{"formula": "MgTiZnGa", "sg": "Pmmm, No. 47", "xc": "PBEsol+DMFT", "electronic specific heat coefficient Cel/T [mJ/(mol K²)]": 5.480}
{"formula": "NbW2MoSi8", "sg": "Cmmm", "xc": "PBEsol+DMFT", "electronic specific heat coefficient Cel/T [mJ/(mol K²)]": 7.31}